First-principles data

r2SCAN predicts that CrB-type MoB has a resistivity at 300 K of a square wire 8 nm wide in r2SCAN of 17.8 μΩ cm.
r2SCAN gives WC-type MoC a resistivity at 300 K of a square wire 8 nm wide in r2SCAN of 22.5 μΩ cm.
r2SCAN predicts that Sc3CuAl7Ge (Pmmm) has a resistivity at 300 K of a square wire 8 nm wide in r2SCAN of 27.3 μΩ cm.
r2SCAN predicts that La₃Rh₉SiB₅ (P6̄2m, #189) has a resistivity at 300 K of a square wire 8 nm wide in r2SCAN of 17.0 μΩ cm.